Simulation summary

We ran DFT-r2SCAN on tetragonal AlMg4PS4 (No. 82) and found that its hole mass in the heaviest direction is 14.2 mₑ, its holes' distance to the next band at their edge is 0.13 eV, its least vertical distance from the electrons' band to the next, near its edge is 0.91 eV and its holes' least distance to the next band, among the states near their edge is 0.00 eV.

When monoclinic scandium oxide fluoride (No. 14) is calculated with r²SCAN, on the structure from r²SCAN, the electronic permittivity in r2SCAN is 3.51.

When a sheet of 1T-SnSe2 (P-3m1) (3 layers) is calculated with PET-OMat-S+D3(BJ) (machine-learned potential), the cleavage energy is 0.39 J/m².

When tetragonal TcRb2I6 (No. 87) is calculated with r²SCAN+rVV10, the density is 4.82 g/cm³, the energy above competing phases is -55 meV/atom and the cohesive energy is 2.83 eV/atom.

When cubic AlNi2Si3 (No. 224) is calculated with DFT-r2SCAN, the width of the hyperbolic range of photon energy is 0.00 eV, the chroma C* is 11, the lightness L* is 71, the redness a* is 2, the yellowness b* is -11 and the least plasma energy over polarisations is 6.15 eV.

We ran DFT-PBEsol on cubic mercury difluoride (in the CdF2 lattice) and found that its calculated smallest direct gap is 0.749 eV.

We ran DFT-r2SCAN on perovskite AlTi3C (biaxially strained by -2.25% in the (001) plane, cell otherwise fixed) and found that its resistivity times mean free path, ρλ (along c) is 13.86 10⁻¹⁶ Ω m², its energy relative to the unstrained cell is 20.05 meV/atom and its mean in-plane stress, positive in tension is -10.44 GPa.

When NiCl2 (P63mc) is calculated with r²SCAN+U, the largest altermagnetic splitting is 0.12 eV and the lead of the best altermagnetic order over the best other is 0.2 meV per magnetic atom.

When h-Al2Ti (uniaxial ε_[010] = +2%, ε⊥ = 0) is calculated with PET-OMAD-S (machine-learned potential), the energy relative to the unstrained cell is 3.324 meV/atom and the uniaxial stress, positive in tension is 3.603 GPa.

We ran DFT-r2SCAN on B2 CdHo (remark: 4f moments left out) and found that its net moment is 0.00 μB per atom.

We ran r²SCAN+rVV10 on (AsCl3)(AsF3) (P-1) and found that its energy of formation is -1.58 eV per atom.

We ran PET-OMAD-S (machine-learned potential) on cubic Ir3Hf (No. 221) (biaxially strained by +2.4% in the (001) plane, cell otherwise fixed) (remark: without LO-TO splitting) and found that its top optical phonon is 157 cm⁻¹.

We ran DFT-r2SCAN on LaIrPt (P213) and found that its net moment is 0.00 μB per atom.

We ran DFT-HSE06 on elpasolite AlKCs2F6 and found that its calculated band gap is 9.20 eV.

We ran DFT-PBE on cubic BeCo4Fe3 (No. 229) and found that its energy of formation is -0.10 eV per atom.

We ran derived from HSE06 and from r²SCAN's bands fitted to HSE06's (with spin-orbit coupling) on monoclinic Be4ZnS5 (No. 4) and found that its calculated band gap with spin-orbit coupling is 4.76 eV.

We ran DFT-PBEsol on zinc blende boron monophosphide and found that its calculated band gap is 1.12 eV. As measured, BP (F-43m) has a band gap of 2.1 eV (zincblende, 300 K).

When monoclinic V2Mg3O6 (No. 12) is calculated with r²SCAN+rVV10, the largest atomic moment is 1.45 μB, the magnetisation is 0.00 T and the lead of parallel spins over the best other order is -31.1 meV per magnetic atom.

When monoclinic MoO2F2·H2O (No. 11) is calculated with DFT-HSE06, the calculated least direct gap is 5.29 eV.

When CaCu2Zn3 (P6/mmm) (wavelength: 555, thickness: 10) is calculated with DFT-PBEsol, the yellowness b* is 29, the chroma C* is 29, the share of sunlight that a flat surface absorbs is 23 %, the transmittance of daylight through a film 10 nm thick is 48 %, the width of the hyperbolic range of photon energy is 0.00 eV and the contrast of the reflectance between polarisations at 555 nm is 9 points.

We ran DFT-r2SCAN on orthorhombic ordered Sc0.25Al0.75N (No. 31) and found that its density is 3.35 g/cm³, its energy above competing phases is 111 meV/atom and its cohesive energy is 5.90 eV/atom.

When yellow mercury diiodide (No. 36) is calculated with rev-vdW-DF2, the density is 6.37 g/cm³. In experiments on it, the density is 6.09 g/cm³ (β, rhombic, yellow, 293 K).

We ran PBE+U on trigonal Zn7Ni2CdO10 (No. 156) and found that its energy of formation is -1.49 eV per atom.

We ran PBEsol, on the structure from r²SCAN+U on Mn7O8 (Fm-3m) and found that its electronic permittivity in PBEsol is 8.83.

We ran phonons alone in r²SCAN, at 300 K on tetragonal InPd5Ge (No. 123) and found that its mean free path of electrons at 300 K in r2SCAN is 20.9 nm.

We ran r²SCAN+rVV10 on Ru2TiSb (I4/mmm) and found that its density is 10.07 g/cm³, its cohesive energy is 5.76 eV/atom and its states at Fermi level is 0.41 per eV per atom.

We ran DFT-r2SCAN on monoclinic Ta2Sr3O8 (No. 6) and found that its electronic permittivity is 3.70, its lowest optical vibration at Γ is 43 cm⁻¹, its highest vibration at Γ, with the longitudinal shift is 851 cm⁻¹ and its mean frequency of the polar vibrations is 80 cm⁻¹.

When K2SiN2 (Ibam) is calculated with DFT-r2SCAN, the density is 2.71 g/cm³ and the cohesive energy is 3.90 eV/atom.

We ran r²SCAN+rVV10 on hexagonal lanthanum fluoroselenide (LaSeF) (No. 194) and found that its net moment is 0.00 μB per atom.

We ran anisotropic Eliashberg theory in r²SCAN on monoclinic PtNb2Se6 (No. 12) and found that its superconducting temperature by anisotropic Eliashberg theory in r2SCAN is 2.1 K.

When tetragonal ordered AlAs0.5Sb0.5 (No. 115) (at 4 GPa) is calculated with RPBE, the hole mass (harmonic mean over directions) is 0.224 m_e.

When tetragonal Mo2Nb (No. 139) is calculated with PET-MAD-S 1.6 (machine-learned potential), the bulk modulus is 167 GPa.